Computed values

formula & symmetry & functional & remark & magnetic moment [μB per formula unit] \\
\hline
CrB-type PtZr & - & optB86b-vdW & - & 0.00 \\
HfRuTaO7 & P2/c & r2SCAN+rVV10 & - & 0.00 \\
GaTeBr & Pnnm & r2SCAN+D4 & - & 0.00 \\
orthorhombic NiPtCoMn & Pmmm, no. 47 & PBEsol & doubtful; another spin order may be lower & 4.88 \\
trigonal ZrZn₂GeN₄ & P3̄m1, no. 164 & r2SCAN & - & 0.00 \\
monoclinic Cu₂FeP₂ & C2/m, no. 12 & r2SCAN & - & 0.00 \\
monoclinic Pd₃Ni₃Na₄ & Cm, no. 8 & SOGGA & another spin order may be lower & 1.59 \\
orthorhombic GaInO₂ & Pbca, no. 61 & r2SCAN & - & 0.00 \\
rhombohedral Sn₃ScCl₉ & R3̄, no. 148 & r2SCAN+rVV10 & - & 0.00 \\
monoclinic In₂GdO₄ & C2/m, no. 12 & r2SCAN & - & 0.00 \\
orthorhombic Au₂LaNaAs₂ & Pnnm, no. 58 & r2SCAN & - & 0.00 \\
tetragonal SnCrTh₂N₂As₂ & P4̄m2, no. 115 & HSE06 & another spin order may be lower & 3.95 \\
trigonal Tl₇NiOF & P3̄m1, no. 164 & r2SCAN & - & 2.0 \\
monoclinic ScCBr & C2/m, no. 12 & r2SCAN+rVV10 & - & 0.00 \\
cubic Co₇Ge & Fm3̄m, no. 225 & WC & - & 9.82 \\
Tl4PbO3 & P3m1 & r2SCAN & - & 0.00 \\
cubic Co₄YMg & F4̄3m, no. 216 & r2SCAN & - & 5.58 \\
Ti4Re3Al & Im-3m & r2SCAN & - & 0.00 \\
BaSrCrBiSe6 & F-43m & PBE & another spin order may be lower & 2.45 \\
rhombohedral Co₃VZr₂ & R3̄m, no. 166 & r2SCAN & the magnetic order is undecided & 0.00 \\
Er5Pt3 & P63/mcm & r2SCAN & 4f moments left out & 0.00 \\
orthorhombic Bi₂In₂Sc₅ & Cmce, no. 64 & r2SCAN+rVV10 & the magnetic order is undecided & 0.82 \\
hexagonal Ga₃MnY₂ & P6₃/mmc, no. 194 & HSE06 & - & 3.90 \\
rhombohedral MoCrN₂ & R3m, no. 160 & r2SCAN & - & 0.00 \\